When Sr2Pt3AgSn4 in P-4m2 is calculated with DFT (r2SCAN), the distance between the nearest platinum and tin atoms is 2.65 angstrom, the distance between the nearest silver and tin atoms is 2.73 angstrom and the distance between the nearest strontium and platinum atoms is 3.54 angstrom. When SrCoAs2O7 in P21/c is calculated with r²SCAN+U, the distance between the nearest arsenic and oxygen atoms is 1.66 angstrom, the distance between the nearest cobalt and oxygen atoms is 1.99 angstrom and the distance between the nearest strontium and oxygen atoms is 2.53 angstrom. We ran r²SCAN+rVV10 on Cu2ZnSnTe3Se in Cm and found that its distance between the nearest copper and selenium atoms is 2.41 angstrom, its distance between the nearest zinc and selenium atoms is 2.48 angstrom, its distance between the nearest copper and tellurium atoms is 2.55 angstrom and its distance between the nearest tin and selenium atoms is 2.62 angstrom. When Ca3Ga2Sn2 in C2/m is calculated with DFT (r2SCAN), the nearest-neighbour spacing d(Ga–Ga) is 2.51 angstrom, the distance between the nearest gallium and tin atoms is 2.68 angstrom and the distance between the nearest calcium and gallium atoms is 3.07 angstrom. When Mg2Ir3Sn in Cmmm is calculated with DFT (r2SCAN), the distance between the nearest magnesium and iridium atoms is 2.69 angstrom and the distance between the nearest iridium and tin atoms is 2.70 angstrom. When Ca2LaNi2Pt7 in R-3m is calculated with DFT (r2SCAN), the distance between the nearest nickel and platinum atoms is 2.54 angstrom, the nearest-neighbour spacing d(Pt–Pt) is 2.68 angstrom, the distance between the nearest lanthanum and nickel atoms is 3.11 angstrom and the distance between the nearest calcium and platinum atoms is 3.13 angstrom. We ran DFT (r2SCAN) on Pr2O2BrCl in P4mm and found that its distance between the nearest praseodymium and oxygen atoms is 2.36 angstrom, its distance between the nearest praseodymium and chlorine atoms is 3.19 angstrom and its distance between the nearest praseodymium and bromine atoms is 3.28 angstrom. We ran r²SCAN+rVV10 on Dy5Sb3 in P63/mcm and found that its distance between the nearest dysprosium and antimony atoms is 3.03 angstrom and its nearest-neighbour spacing d(Dy–Dy) is 3.12 angstrom. We ran DFT (r2SCAN) on LiZrPdAl in F-43m and found that its distance between the nearest lithium and aluminum atoms is 2.74 angstrom, its distance between the nearest lithium and zirconium atoms is 2.74 angstrom and its distance between the nearest zirconium and palladium atoms is 2.74 angstrom. We ran DFT (r2SCAN) on Sc4Rh3Au in P4/mmm and found that its distance between the nearest scandium and rhodium atoms is 2.78 angstrom and its distance between the nearest scandium and gold atoms is 2.93 angstrom. When AuZnAl in Fddd is calculated with DFT (r2SCAN), the distance between the nearest gold and aluminum atoms is 2.58 angstrom and the distance between the nearest gold and zinc atoms is 2.63 angstrom. We ran DFT (r2SCAN) on Li6CrH8 in Fm-3m and found that its distance between the nearest chromium and hydrogen atoms is 1.82 angstrom and its distance between the nearest lithium and hydrogen atoms is 2.02 angstrom. We ran r²SCAN+rVV10 on CsSnI3 in Pnma and found that its distance between the nearest tin and iodine atoms is 3.13 angstrom and its distance between the nearest cesium and iodine atoms is 3.86 angstrom. When ZrIrBi in F-43m is calculated with DFT (r2SCAN), the distance between the nearest iridium and bismuth atoms is 2.79 angstrom and the distance between the nearest zirconium and iridium atoms is 2.79 angstrom. We ran DFT (r2SCAN) on Zn2Sn2As3N in C2 and found that its distance between the nearest zinc and nitrogen atoms is 2.04 angstrom, its distance between the nearest tin and nitrogen atoms is 2.15 angstrom and its distance between the nearest zinc and arsenic atoms is 2.45 angstrom. We ran DFT (r2SCAN) on orthorhombic MnFeP in Pnma and found that its distance between the nearest iron and phosphorus atoms is 2.20 angstrom and its distance between the nearest manganese and phosphorus atoms is 2.51 angstrom. We ran DFT (r2SCAN) on MgTiPt2 in P4/mmm and found that its distance between the nearest titanium and platinum atoms is 2.73 angstrom and its distance between the nearest magnesium and platinum atoms is 2.78 angstrom. When KTlAl2Br8 in R-3 is calculated with r²SCAN+rVV10, the distance between the nearest aluminum and bromine atoms is 2.29 angstrom, the distance between the nearest potassium and bromine atoms is 3.30 angstrom and the distance between the nearest thallium and bromine atoms is 3.58 angstrom. We ran r²SCAN+U on Ba4Mn3HfO12 in R-3m and found that its distance between the nearest manganese and oxygen atoms is 1.89 angstrom, its distance between the nearest hafnium and oxygen atoms is 2.08 angstrom and its distance between the nearest barium and oxygen atoms is 2.82 angstrom. We ran DFT (r2SCAN) on LaHf2Ni9 in R-3m and found that its nearest-neighbour spacing d(Ni–Ni) is 2.36 angstrom, its distance between the nearest hafnium and nickel atoms is 2.76 angstrom and its distance between the nearest lanthanum and nickel atoms is 2.82 angstrom. We ran r²SCAN+rVV10 on GeAs3 in R-3m and found that its nearest-neighbour spacing d(As–As) is 2.45 angstrom and its distance between the nearest germanium and arsenic atoms is 2.55 angstrom. When RbTlWS4 in P21/m is calculated with r²SCAN+rVV10, the distance between the nearest tungsten and sulfur atoms is 2.19 angstrom, the distance between the nearest thallium and sulfur atoms is 3.19 angstrom and the distance between the nearest rubidium and sulfur atoms is 3.26 angstrom. We ran r²SCAN+rVV10 on Hg2GeS in R3m and found that its distance between the nearest germanium and sulfur atoms is 2.40 angstrom and its nearest-neighbour spacing d(Hg–Hg) is 3.38 angstrom. We ran DFT (r2SCAN) on La2AgAuGe2 in P-6m2 and found that its distance between the nearest silver and germanium atoms is 2.61 angstrom, its distance between the nearest gold and germanium atoms is 2.61 angstrom and its distance between the nearest lanthanum and gold atoms is 3.31 angstrom.